{"formula": "CuLa2O6Pt", "sg": "P21/m", "xc": "DFT (r2SCAN)", "hull distance [meV/atom]": 0.0, "cohesive energy [eV per atom]": 5.72, "crystallographic density Dx [g cm⁻³]": 8.36, "ΔHf (incl. SOC) [eV per atom]": -2.277}